Mg2ScSbO6 (space group R3) by AFQMC on the volume (with the RPA's size correction) → auxiliary-field QMC bulk modulus B 173.1 GPa, AFQMC atomic volume 10.95 Å3/atom, relative change in cell volume on going from DFT to auxiliary-field QMC -0.3 %
chalcopyrite cadmium tin phosphide (space group I-42d) by AFQMC on the volume (with the RPA's size correction) → auxiliary-field QMC bulk modulus B 72 GPa, AFQMC atomic volume 24.99 Å3/atom, relative change in cell volume on going from DFT to auxiliary-field QMC -2.1 %